r2SCAN+rVV10 with HSE06 band edges predicts that Se vacancy in ScSbSe3 (P21/m) (site 2e at 0.4 0.25 0.16, in the growth that favours it most) (remark: further charges may be stable) has a charge-state 0 formation energy (E_F at the VB maximum) of 1.75 eV.
r2SCAN+rVV10 with HSE06 band edges gives a native Pr interstitial in PrCsS₂ (R3̄m) (at the chemical potential limit most favorable to the defect) a charge-state +3 formation energy (E_F at the VB maximum) of -3.63 eV, a charge-state +2 formation energy (E_F at the VB maximum) of -1.52 eV, a charge-state +1 formation energy (E_F at the VB maximum) of 0.97 eV, a charge-state 0 formation energy (E_F at the VB maximum) of 3.72 eV and a charge-state -1 formation energy (E_F at the VB maximum) of 6.97 eV.
r2SCAN with HSE06 band edges predicts that Ge-site Al in CaGeO₃ perovskite (Pnma) (at the chemical potential limit most favorable to the defect) has a charge-state +1 formation energy (E_F at the VB maximum) of 1.66 eV, a charge-state 0 formation energy (E_F at the VB maximum) of 1.78 eV and a charge-state -1 formation energy (E_F at the VB maximum) of 2.65 eV.
r2SCAN with HSE06 band edges predicts that Ca-site La in CaF₂ (Pnma) (at the chemical potential limit most favorable to the defect) (remark: further charges may be stable) has a charge-state +1 formation energy (E_F at the VB maximum) of -7.07 eV.
r2SCAN with HSE06 band edges predicts that a Cu vacancy in InZn₃CuS₅ (P1) (1a site (0, 0, 0), most favorable growth conditions for the defect) has a charge-state 0 formation energy (E_F at the VB maximum) of 1.05 eV and a charge-state -1 formation energy (E_F at the VB maximum) of 1.19 eV.
r2SCAN+rVV10 with HSE06 band edges gives H at an interstitial site in HfS₃ (Cmcm) (at the chemical potential limit most favorable to the defect) (remark: further charges may be stable) a charge-state +1 formation energy (E_F at the VB maximum) of 0.62 eV, a charge-state 0 formation energy (E_F at the VB maximum) of 1.59 eV and a charge-state -1 formation energy (E_F at the VB maximum) of 2.41 eV.
r2SCAN with HSE06 band edges predicts that a Sc antisite on the As site in zircon-type ScAsO₄ (I4₁/amd) (at the chemical potential limit most favorable to the defect) has a charge-state +2 formation energy (E_F at the VB maximum) of 1.79 eV, a charge-state +1 formation energy (E_F at the VB maximum) of 3.37 eV and a charge-state -2 formation energy (E_F at the VB maximum) of 9.49 eV.
r2SCAN with HSE06 band edges predicts that Yb on Ge's site in Be2Ge2AsP3 (C2) (in the growth that favours it most) (remark: further charges may be stable) has a charge-state -1 formation energy (E_F at the VB maximum) of 3.13 eV and a charge-state -2 formation energy (E_F at the VB maximum) of 4.97 eV.
r2SCAN with HSE06 band edges predicts that H at an interstitial site in scheelite-type LaAsO₄ (at the chemical potential limit most favorable to the defect) has a charge-state +1 formation energy (E_F at the VB maximum) of -2.03 eV, a charge-state 0 formation energy (E_F at the VB maximum) of 2.57 eV and a charge-state -1 formation energy (E_F at the VB maximum) of 6.43 eV.
r2SCAN+rVV10 with HSE06 band edges gives an In antisite on the Cd site in In₂CdGeAs₄ (I4̄2m) (at the chemical potential limit most favorable to the defect) a charge-state +1 formation energy (E_F at the VB maximum) of -0.25 eV and a charge-state 0 formation energy (E_F at the VB maximum) of 0.22 eV.
r2SCAN with HSE06 band edges predicts that In vacancy in CuMg2InS4 (I-42m) (in the growth that favours it most) (remark: further charges may be stable) has a charge-state -3 formation energy (E_F at the VB maximum) of 7.71 eV.
r2SCAN+rVV10 with HSE06 band edges gives an As vacancy in SiAs₄Se₈ (F4̄3m) (at the chemical potential limit most favorable to the defect) (remark: further charges may be stable) a charge-state +1 formation energy (E_F at the VB maximum) of 0.91 eV, a charge-state -1 formation energy (E_F at the VB maximum) of 1.42 eV, a charge-state -2 formation energy (E_F at the VB maximum) of 1.87 eV and a charge-state -3 formation energy (E_F at the VB maximum) of 2.39 eV.
r2SCAN with HSE06 band edges gives Bi-site Te in antiperovskite BiCa₃N (at the chemical potential limit most favorable to the defect) a charge-state +1 formation energy (E_F at the VB maximum) of -0.93 eV and a charge-state 0 formation energy (E_F at the VB maximum) of 0.11 eV.
r2SCAN+rVV10 with HSE06 band edges gives Sn-site Al in SnS₂ (R3̄m) (Wyckoff 6c, x = 0, y = 0, z = 0.44, in the chemical potential limit that most favors the defect) a charge-state +1 formation energy (E_F at the VB maximum) of 0.92 eV, a charge-state 0 formation energy (E_F at the VB maximum) of 1.27 eV and a charge-state -1 formation energy (E_F at the VB maximum) of 1.96 eV.
r2SCAN+rVV10 with HSE06 band edges predicts that Mo-site Sb in α-MoO₃ (Pnma) (host decomposition products as atomic reservoirs) has a charge-state +3 formation energy (E_F at the VB maximum) of -0.02 eV, a charge-state +2 formation energy (E_F at the VB maximum) of 0.36 eV, a charge-state +1 formation energy (E_F at the VB maximum) of 1.32 eV, a charge-state 0 formation energy (E_F at the VB maximum) of 2.39 eV and a charge-state -1 formation energy (E_F at the VB maximum) of 4.44 eV.
r2SCAN with HSE06 band edges predicts that F-site O in ordered Ga₀.₅Al₀.₅F₃ (R3̄) (at the chemical potential limit most favorable to the defect) has a charge-state +1 formation energy (E_F at the VB maximum) of 0.03 eV, a charge-state 0 formation energy (E_F at the VB maximum) of 1.98 eV and a charge-state -1 formation energy (E_F at the VB maximum) of 6.97 eV.
r2SCAN+rVV10 with HSE06 band edges gives P-site C in orthorhombic SiP (4a site (0, 0.11, 0.35), most favorable growth conditions for the defect) a charge-state +1 formation energy (E_F at the VB maximum) of 2.30 eV, a charge-state 0 formation energy (E_F at the VB maximum) of 2.00 eV and a charge-state -1 formation energy (E_F at the VB maximum) of 2.91 eV.
r2SCAN+rVV10 with HSE06 band edges gives Te-site N in W₃Te₂Se₄ (P6̄m2) (at the chemical potential limit most favorable to the defect) a charge-state 0 formation energy (E_F at the VB maximum) of 0.85 eV and a charge-state -1 formation energy (E_F at the VB maximum) of 1.56 eV.
r2SCAN with HSE06 band edges gives Sb on Ge's site in SnGeO4 (Cmmm) (in the growth that favours it most) (remark: further charges may be stable) a charge-state +1 formation energy (E_F at the VB maximum) of -2.77 eV.
r2SCAN with HSE06 band edges gives a native Hf interstitial in c-Hf₃N₄ (host decomposition products as atomic reservoirs) (remark: further charges may be stable) a charge-state +4 formation energy (E_F at the VB maximum) of 10.60 eV, a charge-state +3 formation energy (E_F at the VB maximum) of 11.80 eV, a charge-state +2 formation energy (E_F at the VB maximum) of 12.37 eV, a charge-state +1 formation energy (E_F at the VB maximum) of 14.17 eV, a charge-state 0 formation energy (E_F at the VB maximum) of 16.07 eV and a charge-state -1 formation energy (E_F at the VB maximum) of 17.89 eV.
r2SCAN with HSE06 band edges predicts that Mg on Ba's site in BaMg3(CO3)4 (R32) (in the growth that favours it most) (remark: further charges may be stable; Its formation energy is below zero at every Fermi level, so either the crystal takes up this defect in bulk, or a competing phase that would limit it isn't listed) has a charge-state 0 formation energy (E_F at the VB maximum) of -0.49 eV.
r2SCAN with HSE06 band edges gives Mo on Sb's site in LiSbF6 (R-3) (in the growth that favours it most) a charge-state +1 formation energy (E_F at the VB maximum) of -4.15 eV and a charge-state -1 formation energy (E_F at the VB maximum) of 6.95 eV.
r2SCAN+rVV10 with HSE06 band edges gives As-site S in Ba₃Si₂As₄ (C2/c) (at (0.24, 0.43, 0.25), Wyckoff 8f, defect E_form minimized over allowed chemical potentials) a charge-state +1 formation energy (E_F at the VB maximum) of -0.12 eV, a charge-state 0 formation energy (E_F at the VB maximum) of 1.19 eV and a charge-state -1 formation energy (E_F at the VB maximum) of 2.97 eV.
r2SCAN with HSE06 band edges gives interstitial Ge in gamma-Ge3N4 (Fd-3m) (in equilibrium with the phases into which the crystal would decompose) (remark: further charges may be stable) a charge-state +2 formation energy (E_F at the VB maximum) of 3.64 eV, a charge-state +1 formation energy (E_F at the VB maximum) of 6.77 eV and a charge-state 0 formation energy (E_F at the VB maximum) of 8.99 eV.
r2SCAN with HSE06 band edges gives Si-site Al in ZnCu₂SiTeS₃ (Cm) (at the chemical potential limit most favorable to the defect) a charge-state 0 formation energy (E_F at the VB maximum) of 0.81 eV and a charge-state -1 formation energy (E_F at the VB maximum) of 1.02 eV.
r2SCAN with HSE06 band edges gives Si vacancy in ZnSiAsP (Cc) (in the growth that favours it most) (remark: further charges may be stable) a charge-state -4 formation energy (E_F at the VB maximum) of 8.26 eV.
r2SCAN+rVV10 with HSE06 band edges gives a S vacancy in Ga₂MgSe₂S₂ (R3̄m) (at the chemical potential limit most favorable to the defect) (remark: further charges may be stable) a charge-state +2 formation energy (E_F at the VB maximum) of -0.68 eV, a charge-state +1 formation energy (E_F at the VB maximum) of 0.13 eV and a charge-state 0 formation energy (E_F at the VB maximum) of 0.98 eV.
r2SCAN with HSE06 band edges gives C on O's site in Li3SbO4 (P2/c) (site 4g at 0.28 0.4 0.51, in the growth that favours it most) (remark: further charges may be stable) a charge-state +4 formation energy (E_F at the VB maximum) of -4.28 eV, a charge-state +1 formation energy (E_F at the VB maximum) of 2.86 eV, a charge-state 0 formation energy (E_F at the VB maximum) of 5.56 eV and a charge-state -1 formation energy (E_F at the VB maximum) of 8.61 eV.
r2SCAN with HSE06 band edges gives O-site Br in c-In₂O₃ (at the chemical potential limit most favorable to the defect) (remark: further charges may be stable) a charge-state +1 formation energy (E_F at the VB maximum) of 0.12 eV and a charge-state 0 formation energy (E_F at the VB maximum) of 2.69 eV.
r2SCAN with HSE06 band edges gives interstitial Bi in Bi3ScO6 (R-3) (in the growth that favours it most) (remark: further charges may be stable) a charge-state +3 formation energy (E_F at the VB maximum) of -2.26 eV, a charge-state +1 formation energy (E_F at the VB maximum) of 1.17 eV, a charge-state 0 formation energy (E_F at the VB maximum) of 3.85 eV and a charge-state -1 formation energy (E_F at the VB maximum) of 5.73 eV.
r2SCAN with HSE06 band edges predicts that a Ca antisite on the In site in In₂CaS₄ (Cccm) (at the chemical potential limit most favorable to the defect) has a charge-state +1 formation energy (E_F at the VB maximum) of 1.13 eV, a charge-state 0 formation energy (E_F at the VB maximum) of 1.83 eV and a charge-state -1 formation energy (E_F at the VB maximum) of 2.61 eV.
r2SCAN+rVV10 with HSE06 band edges predicts that As-site Hf in monoclinic As₂Te₃ (Wyckoff 4i, x = 0.29, y = 0, z = 0.86, growth conditions giving the defect its lowest formation energy) has a charge-state +1 formation energy (E_F at the VB maximum) of 0.14 eV, a charge-state 0 formation energy (E_F at the VB maximum) of 0.90 eV and a charge-state -1 formation energy (E_F at the VB maximum) of 1.76 eV.